Simulation summary

Compound	Space group	Theory	Result
tetragonal TiV2Mn3	P4/mmm	r2SCAN	energy above the convex hull 0.0 meV per atom; atomization energy per atom 4.15 eV per atom; total DOS at the Fermi energy 0.52 per eV per atom; bare Sommerfeld coefficient 7.32 mJ/(mol K²); mass per unit volume 6.55 g/cm3
Rb3Ce2ThS6	C2/m	r²SCAN+rVV10	energy above the convex hull 19 meV per atom; atomization energy per atom 5.06 eV per atom; total DOS at the Fermi energy 0.62 per eV per atom; bare Sommerfeld coefficient 17.4 mJ/(mol K²); mass per unit volume 4.55 g/cm3; heat of formation with spin-orbit effects included -2.060 eV per atom
orthorhombic La3Co2Ga9	Immm	r2SCAN	energy above the convex hull 90 meV per atom; atomization energy per atom 3.86 eV per atom; total DOS at the Fermi energy 0.26 per eV per atom; bare Sommerfeld coefficient 8.5 mJ/(mol K²); mass per unit volume 7.24 g/cm3
tetragonal MoPd3	I4/mmm	r2SCAN	energy above the convex hull 55 meV per atom; atomization energy per atom 4.51 eV per atom; total DOS at the Fermi energy 0.67 per eV per atom; bare Sommerfeld coefficient 6.28 mJ/(mol K²); mass per unit volume 11.64 g/cm3